Calculated properties

Crystal, Symmetry, Case, Functional, Result
Y₁₅Bi₄Mg₅AsSe₁₅, Pmm2, -, r2SCAN+rVV10, least plasma energy over polarisations 0.81 eV; ratio of the second-greatest to the greatest of the three principal plasma energies 0.97; share of sunlight that a flat surface absorbs 58 %; transmittance of daylight through a film 200 nm thick 2 %; plasmonic quality −ε1/ε2 at 555 nm 0.00; reflectance at 555 nm 20 %
CaLaAg₂O₄, P4/mmm, "wavelength: 633, thickness: 10", DFT (PBEsol), least plasma energy over polarisations 0.89 eV; ratio of the second-greatest to the greatest of the three principal plasma energies 1; width of the clear window above the lowest plasmon 0.48 eV; reflectance at 633 nm 10 %; plasmonic quality −ε1/ε2 at 633 nm 0.00; lightness L* 44
Sc₂₁Zr₆N₂₆, R3̄m, -, r2SCAN meta-GGA, least plasma energy over polarisations 3.67 eV; ratio of the second-greatest to the greatest of the three principal plasma energies 0.92; share of sunlight that a flat surface absorbs 54 %; transmittance of daylight through a film 200 nm thick 12 %; plasmonic quality −ε1/ε2 at 555 nm 0.00; reflectance at 555 nm 10 %
Cu₂H, P3̄m1, -, r2SCAN meta-GGA, least plasma energy over polarisations 6.10 eV; ratio of the second-greatest to the greatest of the three principal plasma energies 0.74; share of sunlight that a flat surface absorbs 38 %; transmittance of daylight through a film 10 nm thick 26 %; plasmonic quality −ε1/ε2 at 633 nm 0.00; reflectance at 633 nm 58 %